{"compound": "orthorhombic LaO3Y", "space_group": "Imma", "method": "r²SCAN shifted to the HSE06 gap", "refractive index at long wavelengths": 2.00, "electronic permittivity": 4.01, "refractive index at 589 nm": 2.04, "birefringence at long wavelengths": 0.077, "birefringence at 589 nm": 0.081, "Abbe number": 37}
{"compound": "orthorhombic F5Pb2Rb", "space_group": "Immm", "method": "r²SCAN shifted to the HSE06 gap+SOC", "refractive index at long wavelengths": 1.75, "electronic permittivity": 3.07, "refractive index at 589 nm": 1.79, "birefringence at long wavelengths": 0.026, "birefringence at 589 nm": 0.031, "Abbe number": 28}